DFT results

* amorphous In60Al40 oxide: r²SCAN+rVV10 (remark: a learned potential made the glass) Cahill-Pohl minimum thermal conductivity at 300 K 1.0 W m⁻¹ K⁻¹, high-temperature minimum thermal conductivity (Cahill model) 1.2 W m⁻¹ K⁻¹, P-wave velocity VP 5.46 km s⁻¹, transverse sound velocity 2.84 km s⁻¹
* amorphous Ti0.58Ta0.42Ox: r²SCAN+rVV10 (remark: a learned potential made the glass) Cahill-Pohl minimum thermal conductivity at 300 K 0.95 W m⁻¹ K⁻¹, high-temperature minimum thermal conductivity (Cahill model) 1.1 W m⁻¹ K⁻¹, P-wave velocity VP 4.90 km s⁻¹, transverse sound velocity 2.64 km s⁻¹
* amorphous antimony-tellurium (20 at.% Sb and 80 at.% Te): r²SCAN+rVV10 (remark: a learned potential made the glass; its conductivities tend to be high) Cahill-Pohl minimum thermal conductivity at 300 K 0.23 W m⁻¹ K⁻¹, high-temperature minimum thermal conductivity (Cahill model) 0.23 W m⁻¹ K⁻¹, P-wave velocity VP 2.19 km s⁻¹, transverse sound velocity 1.13 km s⁻¹
* amorphous Zr41Hf37La22 oxide: r²SCAN+rVV10 (remark: a learned potential made the glass) Cahill-Pohl minimum thermal conductivity at 300 K 0.89 W m⁻¹ K⁻¹, high-temperature minimum thermal conductivity (Cahill model) 0.98 W m⁻¹ K⁻¹, P-wave velocity VP 4.92 km s⁻¹, transverse sound velocity 2.55 km s⁻¹
* amorphous Ti0.6Ta0.4Ox: r²SCAN+rVV10 (remark: a learned potential made the glass) Cahill-Pohl minimum thermal conductivity at 300 K 0.93 W m⁻¹ K⁻¹, high-temperature minimum thermal conductivity (Cahill model) 1.0 W m⁻¹ K⁻¹, P-wave velocity VP 4.77 km s⁻¹, transverse sound velocity 2.59 km s⁻¹
* amorphous Ge–Si–Te–Se (17 at.% Ge, 14 at.% Si, 12 at.% Te and 57 at.% Se): r²SCAN+rVV10 (remark: a learned potential made the glass; its conductivities tend to be high) Cahill-Pohl minimum thermal conductivity at 300 K 0.25 W m⁻¹ K⁻¹, high-temperature minimum thermal conductivity (Cahill model) 0.25 W m⁻¹ K⁻¹, P-wave velocity VP 2.19 km s⁻¹, transverse sound velocity 1.21 km s⁻¹
* amorphous Si46H35N19 at 1.956 g/cm³: r²SCAN+rVV10 (remark: a learned potential made the glass) Cahill-Pohl minimum thermal conductivity at 300 K 1.1 W m⁻¹ K⁻¹, high-temperature minimum thermal conductivity (Cahill model) 1.3 W m⁻¹ K⁻¹, P-wave velocity VP 6.26 km s⁻¹, transverse sound velocity 3.65 km s⁻¹
* amorphous Ta0.72Si0.21Ti0.07Ox: r²SCAN+rVV10 (remark: a learned potential made the glass) Cahill-Pohl minimum thermal conductivity at 300 K 0.76 W m⁻¹ K⁻¹, high-temperature minimum thermal conductivity (Cahill model) 0.82 W m⁻¹ K⁻¹, P-wave velocity VP 4.06 km s⁻¹, transverse sound velocity 2.35 km s⁻¹
* amorphous Sn0.56Si0.3Al0.14Ox: r²SCAN+rVV10 (remark: a learned potential made the glass) Cahill-Pohl minimum thermal conductivity at 300 K 1.0 W m⁻¹ K⁻¹, high-temperature minimum thermal conductivity (Cahill model) 1.1 W m⁻¹ K⁻¹, P-wave velocity VP 5.31 km s⁻¹, transverse sound velocity 2.91 km s⁻¹
* amorphous Ge35Se48Te17: r²SCAN+rVV10 (remark: a learned potential made the glass; its conductivities tend to be high) Cahill-Pohl minimum thermal conductivity at 300 K 0.28 W m⁻¹ K⁻¹, high-temperature minimum thermal conductivity (Cahill model) 0.28 W m⁻¹ K⁻¹, P-wave velocity VP 2.37 km s⁻¹, transverse sound velocity 1.30 km s⁻¹
* amorphous Sb31As26Se32Te11: r²SCAN+rVV10 (remark: a learned potential made the glass; its conductivities tend to be high) Cahill-Pohl minimum thermal conductivity at 300 K 0.27 W m⁻¹ K⁻¹, high-temperature minimum thermal conductivity (Cahill model) 0.27 W m⁻¹ K⁻¹, P-wave velocity VP 2.28 km s⁻¹, transverse sound velocity 1.23 km s⁻¹
* amorphous Si0.64Na0.27P0.09Ox: r²SCAN+rVV10 (remark: a learned potential made the glass) Cahill-Pohl minimum thermal conductivity at 300 K 0.93 W m⁻¹ K⁻¹, high-temperature minimum thermal conductivity (Cahill model) 1.0 W m⁻¹ K⁻¹, P-wave velocity VP 5.09 km s⁻¹, transverse sound velocity 2.99 km s⁻¹
* amorphous Si50K29P21 oxide: r²SCAN+rVV10 (remark: a learned potential made the glass) Cahill-Pohl minimum thermal conductivity at 300 K 0.77 W m⁻¹ K⁻¹, high-temperature minimum thermal conductivity (Cahill model) 0.82 W m⁻¹ K⁻¹, P-wave velocity VP 4.23 km s⁻¹, transverse sound velocity 2.48 km s⁻¹
* amorphous Ge–Si–Se (29 at.% Ge, 18 at.% Si and 53 at.% Se): r²SCAN+rVV10 (remark: a learned potential made the glass; its conductivities tend to be high) Cahill-Pohl minimum thermal conductivity at 300 K 0.34 W m⁻¹ K⁻¹, high-temperature minimum thermal conductivity (Cahill model) 0.35 W m⁻¹ K⁻¹, P-wave velocity VP 2.71 km s⁻¹, transverse sound velocity 1.52 km s⁻¹
* amorphous Hf0.56La0.37Si0.07Ox: r²SCAN+rVV10 (remark: a learned potential made the glass) Cahill-Pohl minimum thermal conductivity at 300 K 0.80 W m⁻¹ K⁻¹, high-temperature minimum thermal conductivity (Cahill model) 0.87 W m⁻¹ K⁻¹, P-wave velocity VP 4.47 km s⁻¹, transverse sound velocity 2.29 km s⁻¹
* amorphous Si88Mg12 oxynitride with 59% N: r²SCAN+rVV10 (remark: a learned potential made the glass) Cahill-Pohl minimum thermal conductivity at 300 K 1.5 W m⁻¹ K⁻¹, high-temperature minimum thermal conductivity (Cahill model) 2.0 W m⁻¹ K⁻¹, P-wave velocity VP 8.78 km s⁻¹, transverse sound velocity 4.97 km s⁻¹
* amorphous SnGeZnOx (Sn:Ge:Zn = 80:14:6): r²SCAN+rVV10 (remark: a learned potential made the glass) Cahill-Pohl minimum thermal conductivity at 300 K 0.95 W m⁻¹ K⁻¹, high-temperature minimum thermal conductivity (Cahill model) 1.1 W m⁻¹ K⁻¹, P-wave velocity VP 5.17 km s⁻¹, transverse sound velocity 2.68 km s⁻¹